First-principles data

crystal; symmetry; case; functional; remark; result
CsRbPtF6; P-31c; -; DFT-r2SCAN; -; calculated bandgap 3.39 eV
monoclinic WMoS₃Te; Pm; sheet, 1L nanosheet; HSE06+D3; -; "average nearest-neighbor distance ⟨dNN⟩ 2.436 Å; thickness d from the bottommost to the topmost atom 3.480 Å; unit-cell parameter a 3.224 Å; unit-cell edge length b 5.555 Å"
Mg6IrPt2; P-3m1; -; DFT-r2SCAN; -; "plasma frequency ωp 4.96 eV; RMS Fermi velocity 6.97 ×10⁵ m/s; figure of merit ρ0λ 15.3 ×10⁻¹⁶ Ω m²; minimum unscreened plasma frequency 4.74 eV; maximum plasma energy ħω_p 5.06 eV; ρ0λ along the best axis 15.0 ×10⁻¹⁶ Ω m²"
monoclinic SrPbGeO₅; C2/c; -; DFT-r2SCAN; -; "conduction-band density-of-states effective mass 0.40 m0; effective conduction band density of states (300 K) 6.3e+18 cm^-3; gap to the next-higher conduction band 2.49 eV; effective hole mass 2.2 m0; effective hole mass for density of states calculations 5.4 m0; NV (300 K) 3.2e+20 cm^-3"
tetragonal Ni₅Cu; P4/mmm; -; MACE-MPA-0 (machine-learned potential); -; enthalpy of formation 0.01 eV atom⁻¹
monoclinic Cu₂HfSe₃; C2/m; -; PET-OMat-S (machine-learned potential); -; B0 47 GPa
tetragonal ScNbPt₆; P4/mmm; -; DFT-r2SCAN; -; "ε″ (interband, 0.5 eV) 21; ε″ (interband, 0.75 eV) 27; ε″ (interband, 1 eV) 33; ε″ (interband, 1.25 eV) 30; ε″ (interband, 1.5 eV) 29; ε″ (interband, 2 eV) 41"
beta-oxygen; -; -; DD-r2SCANH; -; largest on-site spin moment 0.871 μB
monoclinic Ba₃PtAu; C2/m; -; DFT-r2SCAN; -; electronic density of states at the Fermi level N(EF) 0.62 per eV per atom
orthorhombic Sr₂CaO₃; Fddd; -; DFT-HSE06; -; calculated smallest direct band-gap energy Eg,dir 4.89 eV
tetragonal Ce₂OsRhAs₂O₂; P-4m2; -; DFT-r2SCAN; -; cell volume per atom 17.3 Å³/atom
tetragonal Sc₂MgP₂; P4/mbm; -; DFT-r2SCAN; -; "partial DOS of Sc 3d states at EF per eV and Sc atom 0.19; partial DOS of P 3p states at EF per eV and P atom 0.055"
non-crystalline Si₀.₆₃La₀.₂Al₀.₁₇O₀.₉₁N₀.₆; -; -; DFT-HSE06; a learned potential made the glass; calculated Eg (with band tails) 4.497 eV
AgZn4; C2/m; -; PET-MAD-S 1.6 (machine-learned potential); -; lowest optical-branch frequency at the BZ center (negative for an imaginary mode) 78.79 1/cm
tetragonal HgAu₂O₄; I4₁/a; -; r2SCAN shifted to the HSE06 gap; -; "static index of refraction (electronic only) 2.64; optical dielectric constant 6.98; real refractive index (589 nm) 2.82; optical anisotropy Δn in the long-wavelength limit 0.168; birefringence at 589 nm 0.185; photon energy hν at the 1 per micron onset of direct absorption 2.69 eV"
rhombohedral Ba₃NpS₆; R-3c; 237Np Mössbauer spectrum; r2SCAN+rVV10; -; Np isomer shift relative to NpAl₂ -36 mm/s